First-principles data

According to DD-RSH-CAM, a substitutional N impurity at the S site (NS) in KCu4AsS4 (space group P2_1, #4) (at (0.04, 0.44, 0.6), Wyckoff 2a) has a transition level above valence band (0/-1) of 0.61 eV and a transition level below conduction band (0/-1) of 2.18 eV.
At the DFT-r2SCAN level, Ca3Pt9GeB2 (space group P-3m1, #164) shows a colour CIELAB (L*) of 82, a colour CIELAB (a*) of -5, a colour CIELAB (b*) of 6 and a colour CIELAB (C*) of 8.
According to r²SCAN+rVV10, PbEu3I8 (space group P3m1, #156) has an energy above hull of 8 meV/atom, a cohesive energy of 3.39 eV/atom, a density of 5.37 g/cm³ and a formation energy with spin-orbit coupling of -1.529 eV/atom.
At the rVV10 level, C24H16S2 (space group P2_1/c, #14) (under 1 GPa) shows a hole mass (harmonic mean over directions) of 1.979 m_e.